At the HSE06 level, zinc at the indium position (Zn$_{In}$) in a sheet of ordered In$_{0.5}$Ga$_{0.5}$Te (1 out of 9) (remark: doubtful) shows an ionization energy of 5.59 eV.
At the r2SCAN+rVV10 level, ordered Ba$_{0.8}$Sr$_{0.2}$Te (R$\bar{3}$m) (300 K) shows a frequency below which heat is carried (50%) of 52 cm-1 and a frequency below which heat is carried (90%) of 87 cm-1.
According to HSE06, Rb$_{2}$GaTiCl$_{6}$ (rubidium gallium titanium chloride) (C2/m) has a calculated least direct gap of 2.79 eV.
At the r2SCAN+rVV10 shifted to the HSE06 gap level, CsBaP$_{3}$ (cesium barium phosphide) (C2/m) shows a calculated onset above band gap of 0.19 eV, an onset of direct absorption at 10 per μm of 2.21 eV, a direct absorption at 589 nm of 5.7 per μm and an efficiency of an ideal solar cell 0.5 μm thick by direct absorption of 27.2 %.